ScMoGe [Pnma] | DFT-r2SCAN | net magnetic moment per f.u. 0.00 Bohr magnetons